## CePd2Si2
Experimental results
Sommerfeld coefficient: 160 mJ/(mol K²)

## Cr2AlC (MAX phase)
Experimental results
Sommerfeld coefficient: 16.2 mJ/(mol K²)

## CeRh3 (extrapolated from above 6.5 K)
Experimental results
Sommerfeld coefficient: 14 mJ/(mol K²)

## Ti0.806Mo0.194 (Im-3m, β)
Experimental results
Sommerfeld coefficient: 7.1 mJ/(mol K²)